Computed values

| Compound | Space group | Theory | Remark | Result |
|---|---|---|---|---|
| Sc$_{2}$Co$_{3}$Rh | P6$_{3}$/mmc, hexagonal | r²SCAN | - | volume of the conventional unit cell (12 atoms) 172.3 Å³ |
| SiSn | P63mc | PET-OMAD-S (machine-learned potential) | - | volume of the conventional unit cell 107.5 Å³; number of formula units Z 2 |
| WRu$_{2}$Ni | P4/mmm, tetragonal | HSE06 | - | volume of the conventional unit cell (4 atoms) 52.49 Å³ |
| Tl2Sc3Te6 | C2/m | r²SCAN | - | volume of the conventional unit cell (Z = 2) 733.0 Å³; volume per atom 33.32 Å³ |
| Li$_{5}$Ba$_{6}$Cu$_{5}$MgGe$_{4}$Si$_{2}$S$_{24}$ | P1, triclinic | r²SCAN | - | volume of the conventional unit cell 1073 Å³; number of atoms in the cell 47; volume per atom 22.84 Å³ |
| MoHf$_{2}$S$_{6}$ | R$\bar{3}$, rhombohedral | rVV10 | - | volume of the conventional unit cell (hexagonal axes, Z = 3) 578.6 Å³ |
| Au | - | PET-OMAD-S (machine-learned potential) | - | volume of the conventional unit cell (4 atoms) 67.75 Å³ |
| ScAgGa | Imm2, orthorhombic | LDA | - | volume of the conventional unit cell 209.3 Å³; number of formula units Z 4 |
| Fe$_{2}$CoNi | Amm2, orthorhombic | MACE-MPA-0 (machine-learned potential) | doubtful: it relaxed to a cell whose proportions differ from the given one's by over 8% | volume of the conventional unit cell 275.3 Å³; number of formula units Z 6 |
| ZrFe2Al5 | Cmme | r²SCAN | - | volume of the conventional unit cell (Z = 4) 477.1 Å³; volume per atom 14.91 Å³ |
| Na$_{2}$CuCoSe$_{2}$ | Pmma, orthorhombic | r²SCAN | - | volume of the conventional unit cell 443.8 Å³; number of atoms in the cell 24; volume per atom 18.49 Å³ |
| Cr$_{2}$Co | Fd$\bar{3}$m, cubic | PBEsol | - | volume of the conventional unit cell (Z = 8) 265.9 Å³; volume per atom 11.08 Å³ |
| Sc4PSe3 | I4/mmm | BEEF-vdW | - | volume of the conventional unit cell (Z = 2) 325.9 Å³ |
| CeRu2Si2 | I4/mmm, no. 139 | PBE | - | volume of the conventional unit cell (10 atoms) 173.5 Å³ |
| ordered Ge$_{0.25}$Si$_{0.75}$ | P3m1, trigonal | GFN1-xTB (tight binding) | - | volume of the conventional unit cell (4 atoms) 90.24 Å³ |
| LaN | R3m, rhombohedral | r²SCAN | - | volume of the conventional unit cell (hexagonal axes, 6 atoms) 112.6 Å³ |
| Na$_{3}$Mn$_{4}$O$_{8}$ | C2/m, monoclinic | r²SCAN | - | volume of the conventional unit cell (30 atoms) 323.4 Å³ |
| BiMo2O7F | P-1 | r2SCAN+rVV10 | - | volume of the conventional unit cell (22 atoms) 297.4 Å³ |
| Fe$_{2}$CoPd$_{9}$ | P4/mmm, tetragonal | PBEsol | - | volume of the conventional unit cell (12 atoms) 166.7 Å³ |
| HfZr$_{2}$Nb$_{2}$N$_{5}$ | R3m, rhombohedral | PBE | - | volume of the conventional unit cell (hexagonal axes, Z = 3) 345.0 Å³ |
| Hf$_{3}$Pt | Cmcm, orthorhombic | PBEsol | - | volume of the conventional unit cell (Z = 4) 320.7 Å³ |
| ZrMnCu$_{4}$ | F$\bar{4}$3m, cubic | r²SCAN | - | volume of the conventional unit cell (Z = 4) 331.9 Å³ |
| Cs$_{3}$Sc$_{2}$AlF$_{12}$ | P$\bar{1}$, triclinic | r²SCAN | - | volume of the conventional unit cell 612.4 Å³; number of formula units Z 2; volume per atom 17.01 Å³ |
| Mn$_{9}$InGa$_{2}$ | P$\bar{6}$2m, hexagonal | PET-OMat-S (machine-learned potential) | - | volume of the conventional unit cell (12 atoms) 152.2 Å³ |